We ran hybrid DFT (HSE06) on Mg4Pt3AuGa2 in C2, #5 and found that its unit cell volume (20 atoms) is 356.6 Å³.
We ran hybrid DFT (HSE06) on Pd5Zn in C2/m, #12 and found that its cell volume is 176.8 Å³, its number of atoms in the cell is 12 and its volume per atom is 14.74 Å³.
We ran DFT (r2SCAN) on Rh5Ir3 in P4/mmm and found that its unit cell volume (8 atoms) is 111.2 Å³.
We ran DFT (r2SCAN) on Rb2HfCl2I4 in C2/m, #12 and found that its conventional cell volume is 694.9 Å³, its number of formula units Z is 2 and its volume per atom is 38.61 Å³.
When InSbSe3 in R3m, #160 is calculated with DFT (LDA), the volume of the conventional unit cell (hexagonal axes, Z = 3) is 373.8 Å³.
When TaNbC in P3m1, #156 is calculated with DFT (r2SCAN), the cell volume (Z = 1) is 41.88 Å³ and the volume per atom is 13.96 Å³.
We ran PET-OMAD-S (machine-learned potential) on double perovskite Ca2TiSiO6 and found that its unit-cell volume is 405.5 Å³, its number of formula units Z is 4 and its volume per atom is 10.14 Å³.
When MoCo3 in Pmmn, #59 is calculated with DFT (r2SCAN) (remark: doubtful), the cell volume is 91.10 Å³, the number of atoms in the cell is 8 and the volume per atom is 11.39 Å³.
When Cu2Ga2Se3S in C2 is calculated with hybrid DFT (HSE06), the cell volume is 341.0 Å³ and the number of formula units Z is 2.
We ran DFT (r2SCAN) on Ba3TiS5 in I4/mcm, #140 and found that its unit-cell volume is 1004 Å³ and its number of atoms in the cell is 36.
We ran DFT-PBEsol on Al3InB2N6 in P1, #1 and found that its cell volume V is 112.1 Å³ and its number of formula units Z is 1.
We ran DFT (r2SCAN) on NiCu2Zn in Fm-3m, #225 and found that its cell volume is 185.2 Å³ and its number of atoms in the cell is 16.